Simulation summary

PET-OMat-S (machine-learned potential) gives MoNi4Cu in I422 a lowest optical phonon at the zone centre (negative if imaginary) of -97.39 cm⁻¹.